Calculated properties

We ran r2SCAN+U shifted to the HSE06 gap on LaNiPoO6 (C2, no. 5) and found that its calculated E_onset − Eg is 0.12 eV, its direct-transition absorption onset at α = 10 × 10⁴ cm⁻¹ is 2.91 eV, its direct absorption coefficient at 589 nm is 0.00 per μm and its ideal solar cell efficiency η (thickness L = 0.5 μm, direct absorption) is 7.2 %.